First-principles data

compound & space group & case & theory & remark & result \\
\hline
Mg2HgZnS4 & R3m & R3m order with 40% unlike pairs & HSE06 hybrid DFT & - & volume per atom 22.8 Å³/atom \\
Ag$_2$Cu$_2$InSn & I4mm & - & DFT-LDA & - & electronic DOS in a window of about ±0.2 eV centered on the Fermi energy 0.361 states/eV per atom \\
CaZnSi & Imma & constrained to the CaAlSi lattice & HSE06 hybrid DFT & - & calculated E$_{gap}$ 0.00 eV \\
Ge$_5$Te$_6$ & C2/c & - & r2SCAN meta-GGA & - & G 15 GPa; Young's modulus E 36 GPa \\
WO$_2$F$_2$ & Cc & - & HSE06 hybrid DFT & - & calculated minimum direct energy gap 4.72 eV; calculated SOC-corrected band gap 3.80 eV; calculated minimum vertical band gap in the presence of SOC 4.67 eV \\
RbNa$_2$PuF$_6$ & R3 & - & r2SCAN shifted to the HSE06 gap & - & refractive index n (λ → ∞) 1.44; clamped-ion dielectric permittivity ε(∞) 2.08; refractive index n (λ = 589 nm) 1.45; long-wavelength birefringence 0.010; birefringence Δn at 589 nm 0.011; V-number 73 \\
BaY2Si2O7F2 & P-1 & Ba vacancy & HSE06 hybrid DFT & further charges may be stable & (2+/0) defect level above the top of the valence band 0.72 eV; (2+/0) defect level below the bottom of the conduction band 6.21 eV; acceptor ionization energy (0/1−) 1.05 eV; (0/1−) defect level below the bottom of the conduction band 5.88 eV; (1−/2−) defect level above the top of the valence band 1.24 eV; (1−/2−) defect level below the bottom of the conduction band 5.69 eV \\
ordered PbBr$_{1.5}$Cl$_{0.5}$ & C2/m & - & r2SCAN+rVV10 & - & volume per atom 33.4 Å³/atom \\
Ca$_2$Mg$_3$In$_2$ & C2/m & - & r2SCAN meta-GGA & - & interband contribution to ε$_2$ at 0.5 eV 60; interband contribution to ε$_2$ at 0.75 eV 39; interband contribution to ε$_2$ at 1 eV 37; interband contribution to ε$_2$ at 1.25 eV 32; interband contribution to ε$_2$ at 1.5 eV 25; interband contribution to ε$_2$ at 2 eV 17 \\
InCrSbO$_6$ & P4$_2$nm & - & HSE06 hybrid DFT & - & calculated E$_{gap}$ 2.11 eV \\
Mn$_5$AuS$_8$ & F-43m & - & r2SCAN meta-GGA & metallic, and in good metals electrons carry most of the heat & B/G 6.31; v$_l$ 4.49 km/s; transverse sound velocity 1.62 km/s; mean sound speed 1.84 km/s; T$_{Debye}$ 207 K; minimum lattice contribution to the thermal conductivity 0.61 W/m·K \\
Ba$_3$GeO$_5$ & I4/mcm & - & HSE06 hybrid DFT & - & net magnetic moment μ 0.00 μB per atom \\
ZnBeGe$_2$N$_4$ & I-4 & - & r2SCAN meta-GGA & - & crystal density 5.59 g/cc; energy relative to competing phases 38 meV/atom; cohesive energy 4.54 eV per atom \\
La$_4$AuGe & Pnma & - & r2SCAN meta-GGA & - & V$_{zz}$(Ge) 2.56 ×10²¹ V/m²; η of the EFG at Ge 0.40; magnitude of C$_Q$(Ge) 12.1 MHz; Ge NQR frequency ν$_{NQR}$ (highest line) 2.00 MHz \\
CaY2AlN & P4/mmm & - & r2SCAN meta-GGA & - & heat of formation -0.96 eV per atom \\
Li$_3$CuI$_4$ & I-42m & - & r2SCAN+rVV10 & - & nearest-neighbour Cu–I distance 2.62 Å; nearest-neighbour Li–I distance 2.73 Å \\